Ni3Co (P4/nmm) by PBEsol+DMFT → electronic specific-heat coefficient γ 60.20 mJ/(mol K²)
NbCo (P4/mmm) by PBEsol+DMFT → electronic specific-heat coefficient γ 6.114 mJ/(mol K²)
Zr6MnPb2 (P-62m) by PBEsol+DMFT → electronic specific-heat coefficient γ 29.232 mJ/(mol K²)
Zr2MoHfSi4 (Pmmm) by PBEsol+DMFT → electronic specific-heat coefficient γ 11.312 mJ/(mol K²)
Co2Mo (Immm), +3% (001) biaxial strain, out-of-plane dimension fixed by PBEsol+DMFT → electronic specific-heat coefficient γ 25.128 mJ/(mol K²)
Co5As (Cmmm) by PBEsol+DMFT → electronic specific-heat coefficient γ 61.86 mJ/(mol K²)
RhRu9 (P-6m2) by PBEsol+DMFT → electronic specific-heat coefficient γ 22.55 mJ/(mol K²)
Ag4Cu4Rh (I4/mmm) by PBEsol+DMFT → electronic specific-heat coefficient γ 8.631 mJ/(mol K²)
YFe2Al2C (P4/mmm) by PBEsol+DMFT → electronic specific-heat coefficient γ 12.030 mJ/(mol K²)
Ti2PtSe2Te4 (P-6m2), with the lattice vectors of PtMo2Se2Te4 by PBEsol+DMFT → electronic specific-heat coefficient γ 19.665 mJ/(mol K²)
PbSn3Co2 (Fmm2) by PBEsol+DMFT → electronic specific-heat coefficient γ 11.112 mJ/(mol K²)
Mo2VHfN4 (P3m1) by PBEsol+DMFT → electronic specific-heat coefficient γ 15.664 mJ/(mol K²)